First-principles data

Compound; Theory; Remark; Allen-Feldman thermal conductivity at 300 K [W/mK]; Thermal diffusivity α at 300 K [mm²/s]
amorphous La18.8Si10.6Ta6O64.5; r2SCAN+rVV10; "a learned potential made the glass; this method failed its lab check; its conductivities tend to be low"; 0.611; 0.294